LiBaGdS3 (Cmcm)
functional: r2SCAN
highest spin moment in any atom-centred sphere: 6.96 Bohr magnetons
relative energy of the lowest-lying non-altermagnetic spin structure (lowest altermagnet taken as zero): -1.0 meV per magnetic atom

Cu3(SeO3)2F2 (C2/m)
functional: r2SCAN+U+rVV10
highest spin moment in any atom-centred sphere: 0.74 Bohr magnetons

TaFeRuIr (Pmmm)
functional: r2SCAN
highest spin moment in any atom-centred sphere: 2.97 Bohr magnetons

Ni5PdCu6 (Immm)
functional: r2SCAN
highest spin moment in any atom-centred sphere: 0.49 Bohr magnetons

LiBa3Ru2O9 (Cmcm)
functional: r2SCAN
highest spin moment in any atom-centred sphere: 1.13 Bohr magnetons
relative energy of the lowest-lying non-altermagnetic spin structure (lowest altermagnet taken as zero): -46 meV per magnetic atom

CrSiSe2F (P4/mmm)
functional: r2SCAN
highest spin moment in any atom-centred sphere: 4.12 Bohr magnetons

Fr2UF7 (C2/c)
functional: r2SCAN+U
highest spin moment in any atom-centred sphere: 0.87 Bohr magnetons

Li3Y2PuSe6 (C2/m)
functional: r2SCAN
highest spin moment in any atom-centred sphere: 4.81 Bohr magnetons

CuCrTiS4 (Pnma)
functional: r2SCAN
highest spin moment in any atom-centred sphere: 2.68 Bohr magnetons
relative energy of the lowest-lying non-altermagnetic spin structure (lowest altermagnet taken as zero): -4.3 meV per magnetic atom

Ca3Fe2Si3O12 (Ia-3d)
functional: r2SCAN+U
highest spin moment in any atom-centred sphere: 4.07 Bohr magnetons
relative energy of the lowest-lying non-altermagnetic spin structure (lowest altermagnet taken as zero): -1.0 meV per magnetic atom

LaCuNb2O7Br (P4/mmm)
functional: r2SCAN+U
highest spin moment in any atom-centred sphere: 0.63 Bohr magnetons
measured: LaCuNb2O7Br (phase not stated): ordered moment 0.6 μB (for Cu, neutron diffraction)

CoFeSe2 (P-4m2)
functional: r2SCAN+rVV10
highest spin moment in any atom-centred sphere: 3.18 Bohr magnetons

AuVTe4 (P2/m)
functional: r2SCAN+rVV10
highest spin moment in any atom-centred sphere: 1.98 Bohr magnetons

NH4NiMoSe4 (P1)
functional: r2SCAN+rVV10
highest spin moment in any atom-centred sphere: 0.68 Bohr magnetons

LaCuZnFeO6 (Pc)
functional: r2SCAN+U
highest spin moment in any atom-centred sphere: 3.22 Bohr magnetons
relative energy of the lowest-lying non-altermagnetic spin structure (lowest altermagnet taken as zero): -10 meV per magnetic atom

CaMnSe2 (P-3m1)
functional: r2SCAN
highest spin moment in any atom-centred sphere: 4.47 Bohr magnetons

Fr2MnTe2 (Ibam)
functional: r2SCAN+rVV10
highest spin moment in any atom-centred sphere: 4.33 Bohr magnetons

NbFeAl2 (P4/mmm)
functional: r2SCAN
highest spin moment in any atom-centred sphere: 1.22 Bohr magnetons

NaMnIn2Cl5 (Cmc21)
functional: r2SCAN+U+rVV10
highest spin moment in any atom-centred sphere: 4.38 Bohr magnetons
relative energy of the lowest-lying non-altermagnetic spin structure (lowest altermagnet taken as zero): -15 meV per magnetic atom

Cs4IrO4 (C2/m)
functional: r2SCAN
highest spin moment in any atom-centred sphere: 1.17 Bohr magnetons

NaV2O5 (Pmn21)
functional: r2SCAN+U
highest spin moment in any atom-centred sphere: 0.55 Bohr magnetons
relative energy of the lowest-lying non-altermagnetic spin structure (lowest altermagnet taken as zero): -23 meV per magnetic atom

Hf2VTe4 (C2/m)
functional: r2SCAN+rVV10
highest spin moment in any atom-centred sphere: 2.32 Bohr magnetons

double perovskite Ca2CrTaO6
functional: r2SCAN+U
highest spin moment in any atom-centred sphere: 2.40 Bohr magnetons
mean spin-splitting energy over the uppermost 1 eV of the occupied bands: 0.012 eV
mean spin-splitting energy over the first 1 eV of the unoccupied bands: 0.020 eV
relative energy of the lowest-lying non-altermagnetic spin structure (lowest altermagnet taken as zero): 0.2 meV per magnetic atom

Y2ZrCo2 (Immm)
functional: r2SCAN
highest spin moment in any atom-centred sphere: 0.80 Bohr magnetons

FeP3O11 (C2/c)
functional: r2SCAN+U
highest spin moment in any atom-centred sphere: 4.10 Bohr magnetons
mean spin-splitting energy over the uppermost 1 eV of the occupied bands: 0.025 eV
mean spin-splitting energy over the first 1 eV of the unoccupied bands: 0.011 eV
relative energy of the lowest-lying non-altermagnetic spin structure (lowest altermagnet taken as zero): 3.1 meV per magnetic atom

SrMgCr(PO4)2 (P-1)
functional: r2SCAN+U
highest spin moment in any atom-centred sphere: 3.04 Bohr magnetons

SrEuHf2O6 (Cmmm)
functional: r2SCAN
highest spin moment in any atom-centred sphere: 6.79 Bohr magnetons

ZnNiGaO4 (C2/c)
functional: r2SCAN+U
highest spin moment in any atom-centred sphere: 1.01 Bohr magnetons
mean spin-splitting energy over the uppermost 1 eV of the occupied bands: 0.059 eV
mean spin-splitting energy over the first 1 eV of the unoccupied bands: 0.051 eV
relative energy of the lowest-lying non-altermagnetic spin structure (lowest altermagnet taken as zero): 0.2 meV per magnetic atom

Fe2Ge3 (Pcca)
functional: r2SCAN
highest spin moment in any atom-centred sphere: 1.82 Bohr magnetons
relative energy of the lowest-lying non-altermagnetic spin structure (lowest altermagnet taken as zero): -132 meV per magnetic atom

NiZrF6 (Fm-3m)
functional: r2SCAN+U
highest spin moment in any atom-centred sphere: 1.77 Bohr magnetons

KNa2NiO2 (P2_1/c)
functional: r2SCAN
highest spin moment in any atom-centred sphere: 0.83 Bohr magnetons
relative energy of the lowest-lying non-altermagnetic spin structure (lowest altermagnet taken as zero): -1.8 meV per magnetic atom

KGdZnTe3 (Cmcm)
functional: r2SCAN+rVV10
highest spin moment in any atom-centred sphere: 7.02 Bohr magnetons
relative energy of the lowest-lying non-altermagnetic spin structure (lowest altermagnet taken as zero): -0.9 meV per magnetic atom